Simulation summary

PBEsol run on tetragonal Ca2In3As3 (space group P4mm) finished: volume of the conventional unit cell = 184.6 Å³, number of formula units Z = 1
PBE run on hexagonal SrHgO2 (space group P63/mmc) finished: volume of the conventional unit cell = 167.3 Å³, number of atoms in the cell = 8
PET-OMAD-S (machine-learned potential) run on rhombohedral MgHfSb2 (space group R-3m) finished: volume of the conventional unit cell (hexagonal axes, 12 atoms) = 297.3 Å³, volume per atom = 24.78 Å³
MACE-MPA-0 (machine-learned potential) run on AlGa2P3 (space group Cmc21) finished: volume of the conventional unit cell (Z = 4) = 503.0 Å³, volume per atom = 20.96 Å³
PBE run on tetragonal Ge2Si (space group I-4m2) finished: volume of the conventional unit cell (12 atoms) = 272.2 Å³
SevenNet-0 (machine-learned potential) run on monoclinic Cu2GeS3 (space group Cc) finished: volume of the conventional unit cell (Z = 4) = 450.7 Å³
PBE run on half-Heusler ScPdSb finished: volume of the conventional unit cell = 258.9 Å³, number of atoms in the cell = 12
r²SCAN run on orthorhombic CdAuS2 (space group Cmmm) finished: volume of the conventional unit cell = 322.9 Å³, number of atoms in the cell = 16
SevenNet-0 (machine-learned potential) run on ScGaAl2O6 (space group R3) finished: volume of the conventional unit cell (hexagonal axes) = 292.4 Å³, number of formula units Z = 3, volume per atom = 9.746 Å³
SevenNet-0 (machine-learned potential) run on orthorhombic HfCoSi (space group Pnma) finished: volume of the conventional unit cell = 174.0 Å³, number of formula units Z = 4
PBEsol run on monoclinic Y4BiP2Se (space group P2/m) finished: volume of the conventional unit cell = 194.0 Å³, number of atoms in the cell = 8
LDA run on tetragonal SrTiO3 finished: volume of the conventional unit cell = 229.8 Å³, number of atoms in the cell = 20, volume per atom = 11.49 Å³